First-principles data

Gd2MoO3(SeO3)3 [P-1] by DFT-r2SCAN => elastic modulus c45 5.2 GPa, elastic modulus c46 1.5 GPa, elastic modulus c56 4.9 GPa
ZnAl2TeSe3 [P1], at a temperature of 300 K by r2SCAN+rVV10 => phonon thermal conductivity along the a axis 7.9 W/m·K, b-axis lattice thermal conductivity 7.9 W/m·K, lattice part of the thermal conductivity along c 9.4 W/m·K
Cu3ZnSi4O12 [Pmn21] by r2SCAN+U (remark: the magnetic order is undecided) => net magnetization 0.1 Bohr magnetons per atom
A15 Mo3Pt [Pm-3n] by r2SCAN+DMFT at 600 K with a fixed double counting => magnetic-ion contribution to the states at the poorer edge of the DMFT gap (0 if there is no gap or a wide band sets it) 0.00 %